Simulation summary

crystal	symmetry	functional	result
Ca<sub>3</sub>Pd<sub>2</sub>Sn<sub>7</sub>	Cmmm	r2SCAN	ρ × λ (worst axis) 36.4 ×10⁻¹⁶ Ω m²
Ca2Mg6Zn	C2/m	r2SCAN	ρ × λ (worst axis) 20.0 ×10⁻¹⁶ Ω m²
orthorhombic LaEuPt₂	Amm2, No. 38	r2SCAN	ρ × λ (worst axis) 20.6 ×10⁻¹⁶ Ω m²; spin polarisation of the current -26 %
YSc<sub>2</sub>Zr	Amm2	r2SCAN	ρ × λ (worst axis) 34.0 ×10⁻¹⁶ Ω m²